Computed values

[r2SCAN+rVV10] In2SiSe4 [I222, no. 23], (031) surface plane: surface energy per unit area = 0.25 J m-2
[r²SCAN] Hf2ZrTaCo8 [R3m, no. 160]: average partial charge on hafnium by Bader partitioning = 1.43 e, average partial charge on zirconium by Bader partitioning = 1.45 e, average partial charge on tantalum by Bader partitioning = 0.83 e, average partial charge on cobalt by Bader partitioning = -0.64 e
[r²SCAN] NbCo2Zn [Fm-3m, no. 225]: NN Co–Zn separation = 2.57 Å, NN Nb–Co separation = 2.57 Å
[r²SCAN] Co3InAl2 [P4/mmm, no. 123]: volume per atom = 12.4 Å3/atom